Simulation summary

With r2SCAN, against HSE06's band edges, we obtain for Si on P's site in InAl3P4 (space group Pmn21) an E_A − E_V of the dopant of 0.58 eV and a deepest defect level measured from the nearest band edge of 0.58 eV.
Calculations on a substitutional Sb impurity at the Te site (Sb_Te) in ZnBe₃Te₄ (space group Pmn2₁) with r2SCAN, against HSE06's band edges yield an E_A − E_V of the dopant of 0.49 eV and a deepest defect level measured from the nearest band edge of 0.49 eV.